Simulation summary

r²SCAN, harmonic, at constant volume predicts that hexagonal MnNi3Ge2 [P6_3/mmc] has a harmonic heat capacity at 298 K by r2SCAN of 140.4 J/(mol K).

r²SCAN gives orthorhombic Mg8Pt2Ag [Imm2] an energy above hull of 53 meV/atom, a cohesive energy of 2.98 eV/atom, a states at Fermi level of 0.35 per eV per atom, an unenhanced Sommerfeld coefficient of 9.1 mJ/(mol K²), a density of 5.50 g/cm³ and a formation energy with spin-orbit coupling of -0.428 eV/atom.

r²SCAN predicts that cubic Fe2TiSi [Fm-3m] has an isochoric heat capacity (50 K) of 4.0 J/(mol K), an isochoric heat capacity (100 K) of 28.8 J/(mol K), an isochoric heat capacity (200 K) of 68.8 J/(mol K), an isochoric heat capacity (298 K) of 83.6 J/(mol K), an isochoric heat capacity (600 K) of 95.6 J/(mol K) and an isochoric heat capacity (1000 K) of 98.0 J/(mol K).

r²SCAN+rVV10 predicts that melt-quenched amorphous 67TiO2-24WO3-9SiO2 (mol%) (remark: a learned potential made the glass) has a vibrational entropy at 300 K of 2.19 k_B per atom and a zero-point energy of 77.5 meV/atom.

r²SCAN predicts that rhombohedral Mn3RhSe6 [R3] has an energy above hull of 69 meV/atom, a cohesive energy of 3.70 eV/atom, a states at Fermi level of 0.26 per eV per atom, an unenhanced Sommerfeld coefficient of 6.2 mJ/(mol K²) and a density of 5.99 g/cm³.

r²SCAN predicts that monoclinic Ac4RhIr2 [C2/m] has an energy above hull of 6 meV/atom, a cohesive energy of 5.52 eV/atom, a states at Fermi level of 0.51 per eV per atom, an unenhanced Sommerfeld coefficient of 8.47 mJ/(mol K²), a density of 10.46 g/cm³ and a formation energy with spin-orbit coupling of -0.670 eV/atom.

r²SCAN gives tetragonal SrCoZn2Ga [P4/mmm] an energy above hull of 102 meV/atom, a cohesive energy of 2.67 eV/atom, a states at Fermi level of 0.32 per eV per atom, an unenhanced Sommerfeld coefficient of 3.75 mJ/(mol K²) and a density of 5.82 g/cm³.

r²SCAN+rVV10 predicts that rhombohedral Ba8NSe3S3 [R-3m] has an energy above hull of 49 meV/atom, a cohesive energy of 4.68 eV/atom, a states at Fermi level of 0.14 per eV per atom, an unenhanced Sommerfeld coefficient of 5.0 mJ/(mol K²) and a density of 4.52 g/cm³.